With rev-vdW-DF2, we obtain for WNbSr₂O₅N (Pmmm) a density of 7.04 g/cc and an electronic density of states at the Fermi level N(EF) of 0.20 per eV per atom.

With r2SCAN+rVV10, we obtain for Cd7Sb2Te4 (C2/c) a density of 6.00 g/cc and an energy of cohesion of 2.25 eV per atom.

With DFT (r2SCAN), we obtain for W₂Ti₃N₆ (R-3m) a density of 8.63 g/cc, an energy of cohesion of 6.44 eV per atom and an electronic density of states at the Fermi level N(EF) of 0.48 per eV per atom.

With DFT (r2SCAN), we obtain for ZnRu₄V₂Si (P4/mmm) (superlattice, 1/1 stacking) a density of 9.545 g/cc, a mean nearest-neighbour distance of 2.559 Å, a length of lattice vector a of 4.190 Å, a length of lattice vector c of 5.943 Å, an avg. distance from Si to its 8 NNs of 2.549 Å and an avg. distance from Zn to its 8 NNs of 2.588 Å.

Calculations on Rh₂NiSr₂ (Cmce) with DFT (PBEsol) yield a density of 6.92 g/cc, an energy relative to competing phases of 40 meV per atom and an electronic density of states at the Fermi level N(EF) of 0.85 per eV per atom.

Calculations on IrCo₈ (I4/mmm) with DFT (r2SCAN) yield a density of 10.77 g/cc, an energy of cohesion of 4.98 eV per atom and an electronic density of states at the Fermi level N(EF) of 0.71 per eV per atom.

With hybrid DFT (HSE06), we obtain for Pb₃Hg₂SSe₄ (R3m) a density of 6.654 g/cc, a mean nearest-neighbour distance of 2.757 Å, a length of lattice vector a of 4.309 Å, a length of lattice vector c of 63.81 Å and an average distance from the Pb site to its 4 nearest neighbors of 2.976 Å.

With DFT (r2SCAN), we obtain for GaInHg₄Ag₂Se₈ (Pm) a density of 6.794 g/cc, a mean nearest-neighbour distance of 2.558 Å, a length of lattice vector a of 7.438 Å, a length of lattice vector b of 8.559 Å, a length of lattice vector c of 7.478 Å and a β (conventional cell) of 109.6 °.

With DFT (r2SCAN), we obtain for Pd₂La₂O₇ (Fd-3m) a density of 6.90 g/cc, an energy relative to competing phases of -40 meV per atom and an energy of cohesion of 5.28 eV per atom.

Calculations on Cu₂₀O₄₀As₇S (P1) with r2SCAN+U yield a density of 5.21 g/cc, an energy relative to competing phases of 21 meV per atom and an electronic density of states at the Fermi level N(EF) of 0.17 per eV per atom.

With r2SCAN+rVV10, we obtain for amorphous (In₂O₃)₀.₈(Ga₂O₃)₀.₂ (remark: a learned potential made the glass) a density of 6.62 g/cc.

Calculations on Fe₃Mn₂ (P4/mmm) with DFT (r2SCAN) yield a density of 7.20 g/cc.

With DFT (r2SCAN), we obtain for Zn₃Cu₂IrZr₃ (P-62m) a density of 8.980 g/cc, a mean nearest-neighbour distance of 2.651 Å, a length of lattice vector a of 7.255 Å, a length of lattice vector c of 3.201 Å and an average distance from the Cu site to its 9 nearest neighbors of 2.713 Å.

Calculations on CuNi₆Mn₄Ge₆ (Im-3m) with DFT (r2SCAN) yield a density of 7.76 g/cc, an energy relative to competing phases of 75 meV per atom, an energy of cohesion of 4.22 eV per atom and an electronic density of states at the Fermi level N(EF) of 0.45 per eV per atom.

Calculations on CoFeLa₂Ge₄ (Amm2) with DFT (r2SCAN) yield a density of 7.17 g/cc.

With DFT (r2SCAN), we obtain for Li2Cd3O4 (C2/m) a density of 6.20 g/cc, an energy relative to competing phases of 36 meV per atom and an energy of cohesion of 3.42 eV per atom.